{"formula": "trigonal ordered Sn0.25Ge0.125Si0.625", "sg": "P3m1", "case": "+1.6% (0001) biaxial strain", "xc": "r²SCAN", "lowest optical phonon at the zone centre (negative if imaginary) [cm⁻¹]": 50.04}
{"formula": "monoclinic Cd2Si2P3Sb", "sg": "C2", "xc": "MACE-MPA-0 (machine-learned potential)", "lowest optical phonon at the zone centre (negative if imaginary) [cm⁻¹]": 53.44}
{"formula": "tetragonal InGa2Al2P5", "sg": "I-4m2", "case": "in the InGa2Al2As5 lattice", "xc": "GGA-PBEsol", "lowest optical phonon at the zone centre (negative if imaginary) [cm⁻¹]": 68.23}
{"formula": "wurtzite AlN", "sg": "P63mc", "case": "uniaxial strain ε = -1% along [0001]", "experiment": "AlN (P63mc): thermal conductivity = 2.5 W/(cm K) (single crystal, 300 K, grown by sublimation); unstrained AlN (hexagonal, P63mc): thermal conductivity = 285 W/(m K); unstrained AlN (wurtzite, P63mc): thermal conductivity = 180 W/(m K) (ceramic)", "xc": "r²SCAN", "lowest optical phonon at the zone centre (negative if imaginary) [cm⁻¹]": 252.3, "mean lattice thermal conductivity at 300 K [W/(m K)]": 341.2, "lattice thermal conductivity across the c axis at 300 K [W/(m K)]": 352.6, "lattice thermal conductivity along the c axis at 300 K [W/(m K)]": 318.5, "mean lattice thermal conductivity at 300 K with a single isotope of each element [W/(m K)]": 341.6}
{"formula": "monoclinic AuAsCO", "sg": "P21/m", "xc": "r2SCAN+D3(BJ)", "lowest optical phonon at the zone centre (negative if imaginary) [cm⁻¹]": 37.82, "mean electronic relative permittivity": 5.531, "long-wavelength refractive index (mean over directions)": 2.352}
{"formula": "tetragonal Hf4IrAu", "sg": "P4/mmm", "case": "uniaxial strain ε = +3% along [001]", "xc": "r²SCAN", "lowest optical phonon at the zone centre (negative if imaginary) [cm⁻¹]": 62.54}
{"formula": "tetragonal AuAg2In", "sg": "I-4m2", "xc": "GGA-PBEsol", "lowest optical phonon at the zone centre (negative if imaginary) [cm⁻¹]": 81.48}
{"formula": "monoclinic Cd2HgZnTe4", "sg": "Cm", "xc": "PET-OMat-S (machine-learned potential)", "lowest optical phonon at the zone centre (negative if imaginary) [cm⁻¹]": 23.31}
{"formula": "orthorhombic Hg2Al", "sg": "Cmmm", "xc": "GGA-PBEsol", "lowest optical phonon at the zone centre (negative if imaginary) [cm⁻¹]": -51.78}
{"formula": "cubic ordered TaW0.5Mo0.5", "sg": "Fm-3m", "xc": "HSE", "lowest optical phonon at the zone centre (negative if imaginary) [cm⁻¹]": 172.7}
{"formula": "monoclinic Ag2HgSnSTe3", "sg": "Cm", "case": "P = 4 GPa", "xc": "PET-OMat-S (machine-learned potential)", "lowest optical phonon at the zone centre (negative if imaginary) [cm⁻¹]": 10.33}
{"formula": "tetragonal Ca3Cd2Al", "sg": "P4/mmm", "xc": "PET-MAD-S 1.6 (machine-learned potential)", "lowest optical phonon at the zone centre (negative if imaginary) [cm⁻¹]": 66.70}
{"formula": "orthorhombic ordered AuTe0.5S0.5", "sg": "Cmc21", "xc": "GGA-PBEsol", "lowest optical phonon at the zone centre (negative if imaginary) [cm⁻¹]": 22.95}
{"formula": "trigonal CdIr2Sn2", "sg": "P-3m1", "case": "+2% (0001) biaxial strain", "xc": "HISS", "lowest optical phonon at the zone centre (negative if imaginary) [cm⁻¹]": 72.58}
{"formula": "monoclinic Ag2ZnSnSTe3", "sg": "Cm", "xc": "r²SCAN", "lowest optical phonon at the zone centre (negative if imaginary) [cm⁻¹]": 32.53}
{"formula": "ZrGeO4", "sg": "I41/amd", "xc": "optPBE-vdW", "lowest optical phonon at the zone centre (negative if imaginary) [cm⁻¹]": 101.6}
{"formula": "tetragonal MgPt2Ga", "sg": "P4/mmm", "xc": "GGA-PBEsol", "lowest optical phonon at the zone centre (negative if imaginary) [cm⁻¹]": 79.31, "resistivity from phonons at 300 K (in the basal plane) [μΩ cm]": 5.962, "resistivity from phonons at 300 K (along c) [μΩ cm]": 2.930, "electron-phonon coupling constant λ": 0.208, "electrons' mean free path at 300 K [nm]": 30.20}
{"formula": "monoclinic RhCuTe4", "sg": "P2/m", "xc": "HSE", "lowest optical phonon at the zone centre (negative if imaginary) [cm⁻¹]": 60.41}
{"formula": "L12 MnPt3", "xc": "r²SCAN", "lowest optical phonon at the zone centre (negative if imaginary) [cm⁻¹]": 119.4}
{"formula": "orthorhombic AlNbO4", "sg": "Pnc2", "xc": "SevenNet-l3i5 (machine-learned potential)", "lowest optical phonon at the zone centre (negative if imaginary) [cm⁻¹]": 120.3}
{"formula": "rhombohedral SrMoF6", "sg": "R-3", "xc": "GGA-PBEsol", "lowest optical phonon at the zone centre (negative if imaginary) [cm⁻¹]": 24.66}
{"formula": "rhombohedral AgNaSn2Cl6", "sg": "R3", "xc": "GGA-PBEsol", "lowest optical phonon at the zone centre (negative if imaginary) [cm⁻¹]": 39.77}
{"formula": "orthorhombic CaLaIn4", "sg": "Imm2", "xc": "HISS", "lowest optical phonon at the zone centre (negative if imaginary) [cm⁻¹]": 37.08}
{"formula": "tetragonal Ta2Pt3", "sg": "I4/mmm", "xc": "HSE", "lowest optical phonon at the zone centre (negative if imaginary) [cm⁻¹]": 65.53}